Q: What does DFT (r2SCAN) give for the Mössbauer signal from 197Au nuclei in Cu5AuZn4 (P4/mmm)?
A: The nuclear quadrupole splitting of Au is 0.00 mm/s.